First-principles data

Compound & Space group & Method & Result \\
\hline
Ba2Ir2ZnSn3 & Cm & DFT (r2SCAN) & mean Bader basin volume (Ba) 28.0 Å³; mean Bader basin volume (Ir) 26.8 Å³; mean Bader basin volume (Zn) 18.3 Å³; mean Bader basin volume (Sn) 26.6 Å³ \\
C14H14O3P2S & P-1 & r²SCAN+rVV10 & mean Bader basin volume (C) 11.8 Å³; mean Bader basin volume (H) 6.3 Å³; mean Bader basin volume (P) 4.4 Å³; mean Bader basin volume (O) 17.7 Å³; mean Bader basin volume (S) 25.4 Å³ \\